DFT results

According to optB88-vdW, Zn₃SnO (zinc tin oxide) (#221) has a volume of the unit cell (Z = 1) of 80.19 Å³ and a volume per atom of 16.04 Å³.
According to PET-OMat-S (machine-learned potential), PtNi₃Al₄ intermetallic (#123) has a volume of the unit cell of 101.9 Å³ and a number of atoms in the cell of 8.
At the r²SCAN level, YIr₃Si₂ (yttrium iridium silicide) (#74) shows a volume of the unit cell (24 atoms) of 383.3 Å³.
According to r2SCAN+rVV10, RuBe intermetallic (#221) has a volume of the unit cell (2 atoms) of 21.12 Å³ and a volume per atom of 10.56 Å³.
At the SevenNet-l3i5 (machine-learned potential) level, MoTi2Cr2N5 (R3m) shows a volume of the unit cell (hexagonal axes, 30 atoms) of 279.8 Å³.
According to PET-OMAD-S (machine-learned potential), Ti3C2N (I4/mmm) has a volume of the unit cell (12 atoms) of 116.0 Å³.
At the r²SCAN level, K₂LiGaF₆ (potassium lithium gallium fluoride) (#225) shows a volume of the unit cell of 497.7 Å³, a number of formula units Z of 4 and a volume per atom of 12.44 Å³.
At the r²SCAN level, Y₂VRu₃ intermetallic (#194) shows a volume of the unit cell (12 atoms) of 210.6 Å³.
At the r2SCAN+rVV10 level, La2SiTe (R-3m) shows a volume of the unit cell (hexagonal axes, Z = 3) of 389.0 Å³.
According to r²SCAN, Pb5Si2C (Cmm2) has a volume of the unit cell of 437.5 Å³ and a number of formula units Z of 2.
At the r²SCAN level, lanthanum iron oxide perovskite (#62) shows a volume of the unit cell of 243.6 Å³, a number of atoms in the cell of 20 and a volume per atom of 12.18 Å³.
According to r²SCAN, YHf₂Os₃ intermetallic (#123) has a volume of the unit cell (6 atoms) of 107.3 Å³.